Simulation summary

crystal & symmetry & method & mean linear CTE at room temperature [10⁻⁶/K] & average linear thermal expansion coefficient between 300 and 1000 K [10⁻⁶/K] & full-QHA average linear expansion coefficient α at room temperature [10⁻⁶/K] & average Gruneisen parameter at room temperature & thermal pressure coefficient at room temperature [MPa/K] & zero-point volume expansion [% of volume] \\
\hline
Ba$_{2}$MnTe$_{3}$ & Pnma & r2SCAN+rVV10 & 15.0 & 15.2 & 16.2 & 1.33 & 1.5 & 0.33 \\